Calculated properties

compound  space group  method  result
SrCuAl2Si  I4mm  PBE  unit-cell volume (Z = 2) 192.8 Å³; volume per atom 19.28 Å³
TaNbAs2  P3m1  PBEsol  volume of the unit cell 144.5 Å³; number of formula units Z 2
Cd4SSe2Te  Pm  PBEsol  cell volume 229.8 Å³; number of atoms in the cell 8
Mo3Si4Ge2  C2  r²SCAN  volume of the unit cell (18 atoms) 249.6 Å³
Cs2OsCl2Br4  I4/mmm  SevenNet-0 (machine-learned potential)  cell volume V 655.4 Å³; number of formula units Z 2
zirconium titanium nitride (ZrTiN2)  P63/mmc  r²SCAN  unit cell volume 85.84 Å³; number of formula units Z 2; volume per atom 10.73 Å³
LaPdGe2  Cmcm  r²SCAN  cell volume 338.9 Å³; number of atoms in the cell 16
SrCaPd2In4 intermetallic  Amm2  r²SCAN  cell volume V (16 atoms) 378.4 Å³